First-principles data

## BiLaSn [No. 63], compare: elements
DFT-PBEsol results
volume in PBEsol: 30.05 Å³ per atom
formation energy in PBEsol: -0.776 eV per atom